DFT results

CCl₂NOP in P2₁/c by r²SCAN+rVV10 => quadrupole coupling size (O) 4.09 MHz, highest NQR line (O) 1.21 MHz, field gradient Vzz (N) 4.98 ×10²¹ V/m², field gradient's asymmetry (N) 0.25, quadrupole coupling size (N) 2.46 MHz, highest NQR line (N) 2.00 MHz
LiTbSe2 in R-3m, Mg on Tb's site, in the growth that favours it most by r²SCAN with HSE06 band edges => formation energy with Fermi level at valence band top (charge +1) 0.99 eV, formation energy with Fermi level at valence band top (charge 0) 1.05 eV, formation energy with Fermi level at valence band top (charge -1) 1.21 eV